Computed values

Within DFT-r2SCAN, the 121Sb Mössbauer spectrum of Ti6AuSb in Pm-3 is found to have an isomeric shift of Sb referred to InSb of 2.74 mm/s, a Sb quadrupole coupling constant of 0.05 mm/s, a main component V_zz of the EFG tensor at Sb of -0.116 ×10²¹ V/m² and a (V_xx − V_yy)/V_zz at the Sb site of 0.00.